Sc$_{11}$In$_{9}$Ga$_{4}$ in Cmmm by r²SCAN -> field gradient Vzz (Ga) 0.58 ×10²¹ V/m², field gradient's asymmetry (Ga) 0.01, quadrupole coupling size (Ga) 2.41 MHz, highest NQR line (Ga) 1.20 MHz